{"compound": "ReAlSi", "space_group": "Pnma", "method": "r2SCAN", "unit-cell volume (Z = 4) [Å³]": 161.2}
{"compound": "TiMo4", "space_group": "I4/m", "method": "PET-OMat-S (machine-learned potential)", "unit cell volume [Å³]": 157.6, "number of atoms in the cell": 10}
{"compound": "ZnI2", "space_group": "C222", "method": "r²SCAN+rVV10", "unit cell volume (18 atoms) [Å³]": 648.0, "volume per atom [Å³]": 36.00}
{"compound": "VW8", "space_group": "I4/mmm", "method": "PBEsol", "unit cell volume [Å³]": 277.2, "number of atoms in the cell": 18}